With DFT-r2SCAN, we obtain for VCr3Mn4 (Pmmm, no. 47) a nearest neighbours (V–Mn) of 2.60 Å and a nearest neighbours (Cr–Mn) of 2.61 Å. Calculations on K3CeP2 (Ibam, no. 72) with r²SCAN+rVV10 yield a nearest neighbours (Ce–P) of 2.84 Å and a nearest neighbours (K–P) of 3.18 Å. Calculations on Rb8Pt3O8 (C2/m, no. 12) with r²SCAN+rVV10 yield a nearest neighbours (Pt–O) of 1.84 Å and a nearest neighbours (Rb–O) of 2.74 Å. Calculations on CsPuF5 (C2/c, no. 15) with r²SCAN+U yield a nearest neighbours (Pu–F) of 2.10 Å and a nearest neighbours (Cs–F) of 2.95 Å. With DFT-r2SCAN, we obtain for η-carbide-type Zr4Pt2O a nearest neighbours (Zr–O) of 2.34 Å and a nearest neighbours (Zr–Pt) of 2.76 Å. Calculations on ScPd2In2 (P-3m1) with DFT-r2SCAN yield a nearest neighbours (Pd–In) of 2.72 Å and a nearest neighbours (Sc–Pd) of 2.77 Å. With DFT-r2SCAN, we obtain for MgPtTe (F-43m) a nearest neighbours (Mg–Pt) of 2.75 Å and a nearest neighbours (Pt–Te) of 2.75 Å. With DFT-r2SCAN, we obtain for SrCaPd2Zn (Imm2, no. 44) a nearest neighbours (Pd–Zn) of 2.60 Å, a nearest neighbours (Sr–Pd) of 3.09 Å and a nearest neighbours (Ca–Pd) of 3.12 Å. With DFT-r2SCAN, we obtain for VFe2Co (F-43m) a nearest neighbours (Fe–Fe) of 2.48 Å, a nearest neighbours (V–Co) of 2.48 Å and a nearest neighbours (V–Fe) of 2.48 Å. Calculations on SrPd2Ge (R-3m, no. 166) with DFT-r2SCAN yield a nearest neighbours (Pd–Ge) of 2.57 Å and a nearest neighbours (Sr–Pd) of 3.14 Å. With DFT-r2SCAN, we obtain for Zr2CoRu (P4/mmm, no. 123) a nearest neighbours (Zr–Co) of 2.79 Å and a nearest neighbours (Zr–Ru) of 2.82 Å. Calculations on PtInS (Pmn21, no. 31) with DFT-r2SCAN yield a nearest neighbours (Pt–S) of 2.34 Å, a nearest neighbours (In–S) of 2.58 Å and a nearest neighbours (Pt–In) of 2.62 Å. Calculations on Sr2FeRhO6 (R-3, no. 148) with r²SCAN+U yield a nearest neighbours (Rh–O) of 1.95 Å, a nearest neighbours (Fe–O) of 1.99 Å and a nearest neighbours (Sr–O) of 2.59 Å. With DFT-r2SCAN, we obtain for Cs2KTlF6 (C2/m, no. 12) a nearest neighbours (Tl–F) of 2.17 Å, a nearest neighbours (K–F) of 2.54 Å and a nearest neighbours (Cs–F) of 3.11 Å. Calculations on PdPtP (Pnma, no. 62) with DFT-r2SCAN yield a nearest neighbours (Pt–P) of 2.33 Å and a nearest neighbours (Pd–P) of 2.35 Å. Calculations on Rb3PbPu3Se8 (R-3m, no. 166) with r²SCAN+rVV10 yield a nearest neighbours (Pu–Se) of 2.85 Å, a nearest neighbours (Pb–Se) of 3.05 Å and a nearest neighbours (Rb–Se) of 3.42 Å. With DFT-r2SCAN, we obtain for CsYP2O7 (cesium yttrium diphosphate) (P21/c, no. 14) a nearest neighbours (P–O) of 1.51 Å, a nearest neighbours (Y–O) of 2.21 Å and a nearest neighbours (Cs–O) of 3.09 Å. With r²SCAN+rVV10, we obtain for Ba2CuHfSe5 (Cmc21, no. 36) a nearest neighbours (Cu–Se) of 2.36 Å, a nearest neighbours (Hf–Se) of 2.62 Å and a nearest neighbours (Ba–Se) of 3.15 Å. Calculations on Ba3CaPa2O9 (P-3m1, no. 164) with DFT-r2SCAN yield a nearest neighbours (Pa–O) of 2.11 Å, a nearest neighbours (Ca–O) of 2.29 Å and a nearest neighbours (Ba–O) of 2.99 Å. With r²SCAN+rVV10, we obtain for C15H12AgF3N4O3S (P-1, no. 2) a nearest neighbours (Ag–N) of 2.15 Å. Calculations on Ag2Al2TeS3 (C2, no. 5) with DFT-r2SCAN yield a nearest neighbours (Al–S) of 2.27 Å, a nearest neighbours (Ag–S) of 2.56 Å and a nearest neighbours (Al–Te) of 2.59 Å. Calculations on Mg2Zr3NiIr2Al (Amm2, no. 38) with DFT-r2SCAN yield a nearest neighbours (Ni–Al) of 2.36 Å, a nearest neighbours (Mg–Ni) of 2.57 Å, a nearest neighbours (Ir–Al) of 2.76 Å and a nearest neighbours (Zr–Ir) of 2.76 Å. With DFT-r2SCAN, we obtain for Ca2Rh3Sb (R-3m) a nearest neighbours (Rh–Sb) of 2.64 Å and a nearest neighbours (Ca–Rh) of 3.05 Å. With r²SCAN+rVV10, we obtain for Y2SiCl2 (P-3m1, no. 164) a nearest neighbours (Y–Cl) of 2.81 Å and a nearest neighbours (Y–Si) of 2.84 Å.